crystal  symmetry  method  remark  result
monoclinic Y3PO3  C2/m  r2SCAN+SOC  -  undoped Seebeck coefficient along the best-conducting direction at 900 K 989 uV/K; undoped Seebeck coefficient along the second-best conducting direction at 900 K -893 uV/K
MgIn2Se4  R-3m  r2SCAN+SOC  The undoped crystal's own electrons and holes change the coefficient by 10 μV/K or more up to 10¹⁹ per cm³ at 900 K, and the second set's often at heavier doping and lower temperature too. Those values, of which some even have their sign reversed, hang on the gap, and on giving electrons and holes the same relaxation time. r2SCAN usually makes a gap too narrow. HSE06 gives these bands a gap of 1.17 eV  undoped thermopower at 600 K with ∇T along a -525 uV/K; undoped thermopower at 900 K with ∇T along a -350 uV/K; intrinsic c-axis thermopower at 600 K -677 uV/K; intrinsic c-axis thermopower at 900 K -461 uV/K
orthorhombic Ba2InAsS5  Cmc2_1  HSE06+SOC  -  undoped thermopower at 900 K with ∇T along a -415 uV/K; intrinsic Seebeck coefficient along the b axis at 900 K -916 uV/K; intrinsic c-axis thermopower at 900 K 1003 uV/K
PbSb2Te4  R-3m  r2SCAN+SOC  The undoped crystal's own electrons and holes change the coefficient by 10 μV/K or more up to 10¹⁸ per cm³ at 300 K, up to 10¹⁹ at 600 K and up to 10²⁰ at 900 K, and the second set's often at heavier doping and lower temperature too. Those values hang on the gap, and on giving electrons and holes the same relaxation time. r2SCAN usually makes a gap too narrow. HSE06 gives these bands a gap of 0.12 eV  undoped thermopower at room temperature with ∇T along a -29 uV/K; undoped thermopower at 600 K with ∇T along a -8 uV/K; undoped thermopower at 900 K with ∇T along a -5 uV/K; intrinsic c-axis thermopower at room temperature 69 uV/K; intrinsic c-axis thermopower at 600 K 245 uV/K; intrinsic c-axis thermopower at 900 K 153 uV/K